DFT results

Ti2As (I4/mmm, No. 139) by DFT (r2SCAN) => unit-cell volume (12 atoms) 190.8 Å³